Computed values

CScSn2Y3 [Immm] by r2SCAN -> volume of the unit cell 344.4 Å³, number of atoms in the cell 14, volume per atom 24.60 Å³
Cu3IrY4 [Pmm2] by r2SCAN -> volume of the unit cell 172.2 Å³, number of atoms in the cell 8